DFT results

With r2SCAN+rVV10, we obtain for Ga$_{4}$Bi$_{3}$As (R3m, rhombohedral) a plasma frequency of 0.87 eV, an rms electron group velocity at E$_{F}$ of 3.63 ×10⁵ m/s, a product of resistivity and mean free path of 259 ×10⁻¹⁶ Ω m², a minimum unscreened plasma frequency of 0.41 eV, a Drude plasma energy (maximum over directions) of 1.02 eV and a ρ$_{0λ}$ along the best axis of 191 ×10⁻¹⁶ Ω m².